Within HSE06, SmCsGeS4 (P2_12_12_1, orthorhombic) (remark: 4f levels left out) is found to have a calculated VBM–CBM gap of 3.45 eV. Within r2SCAN+D3(BJ), TiTeSe2 (Pm) (+2.4% uniaxial strain along [100]) is found to have a calculated VBM–CBM gap of 0.00 eV. The (010) surface of MgCd3HgTe5 (Cm) (9.2 Å film) was studied in PBEsol, where its calculated VBM–CBM gap equals 1.41 eV. Na2LiBe2F7 (P-421m) was studied in HSE06, where its calculated VBM–CBM gap equals 9.44 eV. Zn3Ir2Ti3 (P-62m, hexagonal) was studied in r2SCAN, where its calculated VBM–CBM gap equals 0.00 eV. Mg2Cd2Se3Te (C2) was studied in HSE06, where its calculated VBM–CBM gap equals 2.36 eV. Within HSE06, Al5Ni4Ta (P4/mmm, tetragonal) (+1% (001) biaxial strain) is found to have a calculated VBM–CBM gap of 0.00 eV. Within HSE06, NiMg3O4 (Pm-3m, cubic) is found to have a calculated VBM–CBM gap of 5.09 eV.